First-principles data

With HSE, we obtain for SnMo6Te6 (C2/m) a calculated bandgap energy of 0.00 eV.

Calculations on Ho2(C2O4)(HPO3)2·4H2O (P-1) with r²SCAN (remark: 4f levels left out) yield an E above hull of 113 meV atom⁻¹ and a crystallographic density D$_{x}$ of 3.52 g cm⁻³.

Calculations on Mg$_{2}$MnPt$_{3}$ (Cmmm) with r²SCAN yield a worst-axis ρ$_{0λ}$ of 25.7 ×10⁻¹⁶ Ω m².

Calculations on Pt$_{2}$S$_{3}$ (R-3m) (for T = 600 K) with r²SCAN+rVV10 yield a median MFP of heat-carrying phonons of 73 nm, a κ-weighted median phonon speed of 2.6 km s⁻¹ and a median lifetime of the phonons responsible for heat conduction of 21 ps.

Calculations on ordered GeMgSe$_{1.5}$Te$_{0.5}$ (Cm) with PET-MAD-S 1.6 (machine-learned potential) yield a V/N of 23.7 Å^3/atom.

With r²SCAN+rVV10, we obtain for SmBi (Fm-3m) a nearest-neighbour bond length d(Sm–Bi) of 3.19 Å.

With r²SCAN with spin–orbit coupling, we obtain for holes in InGa7O12 (P-1) a Seebeck coefficient at 900 K and a carrier concentration of 1e+18 cm⁻³ of 834 uV/K, a Seebeck coefficient at 900 K and a carrier concentration of 1e+19 cm⁻³ of 635 uV/K, a Seebeck coefficient at 900 K and a carrier concentration of 1e+20 cm⁻³ of 437 uV/K and a Seebeck coefficient at 900 K and a carrier concentration of 1e+21 cm⁻³ of 237 uV/K.

Calculations on La$_{4}$Cu$_{4}$O$_{4}$Se$_{3}$S (P4mm) with r²SCAN yield a La c-axis RMS displacement at 298 K of 0.082 Å, a u$_{rms}$,⊥c(La, 298 K) of 0.072 Å, a Cu c-axis RMS displacement at 298 K of 0.135 Å, a u$_{rms}$,⊥c(Cu, 298 K) of 0.149 Å, an O c-axis RMS displacement at 298 K of 0.096 Å and a u$_{rms}$,⊥c(O, 298 K) of 0.078 Å.

With r²SCAN+rVV10, we obtain for C12H10CuN2O8 (P-1) an average Bader volume per N atom of 12.3 Å³, an average Bader volume per H atom of 3.3 Å³, an average Bader volume per Cu atom of 10.4 Å³, an average Bader volume per C atom of 8.3 Å³ and an average Bader volume per O atom of 15.8 Å³.

With r²SCAN, we obtain for β1-Cu3Al (Fm-3m) a net spin moment of 0.00 μ_B/atom.

Calculations on Ca$_{5}$Pd$_{2}$Bi (I4/mcm) with r²SCAN yield a mean imaginary part of the interband dielectric function from 800 to 2500 nm of 24.

With r²SCAN, we obtain for LiBiCuO$_{3}$ (P-1) a net spin moment of 0.00 μ_B/atom.

Calculations on Ba4La3YTe8 (R-3m) with r²SCAN+rVV10 yield a V/N of 37.0 Å^3/atom.

Calculations on CaHf$_{2}$P$_{3}$ (P-3m1) with r²SCAN yield a R at λ = 450 nm of 39 %, a R at λ = 550 nm of 32 %, a R at λ = 633 nm of 25 % and a R at λ = 650 nm of 25 %.

Calculations on BaMgZn$_{2}$Si$_{2}$ (P-3m1) with r²SCAN yield a R at λ = 450 nm of 52 %, a R at λ = 550 nm of 50 %, a R at λ = 633 nm of 48 % and a R at λ = 650 nm of 48 %.

With r²SCAN, we obtain for MgHfCo$_{2}$ (P4/mmm) an average Bader volume per Mg atom of 5.7 Å³, an average Bader volume per Hf atom of 13.8 Å³ and an average Bader volume per Co atom of 20.4 Å³.